First-principles data

PET-OMat-S (machine-learned potential) run on SrTl2Sb2 (space group R-3m) finished: lowest optical phonon frequency at Γ (imaginary shown as negative) = 41.42 cm^-1
SevenNet-l3i5 (machine-learned potential) run on Fe₂PtPd (space group P4/mmm, #123), under biaxial strain of +1.6% in the (001) plane finished: lowest optical phonon frequency at Γ (imaginary shown as negative) = -74.02 cm^-1
PBEsol run on ordered Zn₀.₂Mg₀.₈Se₀.₄Te₀.₆ (space group I4̄m2, #119) finished: lowest optical phonon frequency at Γ (imaginary shown as negative) = 36.63 cm^-1
HSE06+D3(BJ) run on InGaO₃ (space group Cmc2₁, #36), under uniaxial strain of +0.75% in the [100] direction finished: lowest optical phonon frequency at Γ (imaginary shown as negative) = 75.12 cm^-1
PBEsol run on LiZnPO4 (space group I-4), -1% uniaxial strain along [100] finished: lowest optical phonon frequency at Γ (imaginary shown as negative) = 164.9 cm^-1, direction-averaged optical dielectric constant = 2.753, directionally averaged long-wavelength refractive index = 1.659
HSE06 run on Sc2AlGaN4 (space group C2/m) finished: lowest optical phonon frequency at Γ (imaginary shown as negative) = 151.9 cm^-1
HSE06 run on HfAgPtZn (space group I4̄m2, #119) finished: lowest optical phonon frequency at Γ (imaginary shown as negative) = 82.01 cm^-1
PET-OMAD-S (machine-learned potential) run on SrCuGa (space group P6₃/mmc, #194) finished: lowest optical phonon frequency at Γ (imaginary shown as negative) = 67.16 cm^-1
r2SCAN+D3(BJ)-ATM run on Rb2AgZrOF5 (space group I4mm) finished: lowest optical phonon frequency at Γ (imaginary shown as negative) = -60.49 cm^-1, direction-averaged optical dielectric constant = 2.519, directionally averaged long-wavelength refractive index = 1.587, signed birefringence (n_ε − n_ω) = 0.102
r2SCAN run on Ni₆Ga₄MgAl (space group I4/mmm, #139) finished: lowest optical phonon frequency at Γ (imaginary shown as negative) = 79.89 cm^-1
PBEsol run on Sr₃La₄O₉ (space group R32, #155) finished: lowest optical phonon frequency at Γ (imaginary shown as negative) = -55.73 cm^-1, direction-averaged optical dielectric constant = 4.160, directionally averaged long-wavelength refractive index = 2.040, signed birefringence (n_ε − n_ω) = -0.003
r2SCAN run on β-HfMo₂O₈ (space group C2/c, #15) finished: lowest optical phonon frequency at Γ (imaginary shown as negative) = 68.79 cm^-1
PET-OMat-S (machine-learned potential) run on linzhiite (FeSi₂), under uniaxial strain of -1% in the [001] direction finished: lowest optical phonon frequency at Γ (imaginary shown as negative) = 216.8 cm^-1
PBEsol run on tetragonal YC₂ (space group I4/mmm, #139), under uniaxial strain of +2% in the [110] direction, other dimensions fixed finished: lowest optical phonon frequency at Γ (imaginary shown as negative) = 303.2 cm^-1
r2SCAN run on Cu2ZnGeTe4 (space group I-4), +1% biaxial strain in the (110) plane, other dimensions held finished: lowest optical phonon frequency at Γ (imaginary shown as negative) = 57.71 cm^-1
LDA run on rock-salt SnTe, under uniaxial strain of -1.5% in the [001] direction finished: lowest optical phonon frequency at Γ (imaginary shown as negative) = 27.57 cm^-1
r2SCAN run on ordered In₀.₂Ga₀.₈Sb (space group R3m, #160), under an applied pressure of 3 GPa finished: lowest optical phonon frequency at Γ (imaginary shown as negative) = 28.40 cm^-1
r2SCAN run on AgInS₂ (space group R3m, #160) finished: lowest optical phonon frequency at Γ (imaginary shown as negative) = 32.64 cm^-1
HSE06 run on BaW₂O₆ (space group C2/m, #12) finished: lowest optical phonon frequency at Γ (imaginary shown as negative) = 82.15 cm^-1
PET-OMat-S (machine-learned potential) run on Co₂C (space group Pnnm, #58), under biaxial strain of -2.25% in the (001) plane finished: lowest optical phonon frequency at Γ (imaginary shown as negative) = 147.4 cm^-1
PET-MAD-S 1.6 (machine-learned potential) run on MgRuIn (space group Amm2, #38) finished: lowest optical phonon frequency at Γ (imaginary shown as negative) = 66.19 cm^-1
r2SCAN run on NiAs-type SnCu (space group P6₃/mmc, #194), under biaxial strain of +2% in the (0001) plane finished: lowest optical phonon frequency at Γ (imaginary shown as negative) = 100.9 cm^-1
SevenNet-0 (machine-learned potential) run on Ba3HfTi2O9 (space group P-3m1) finished: lowest optical phonon frequency at Γ (imaginary shown as negative) = -133.0 cm^-1
PBEsol run on Y2Si2O7 (space group Fd-3m) finished: lowest optical phonon frequency at Γ (imaginary shown as negative) = 74.87 cm^-1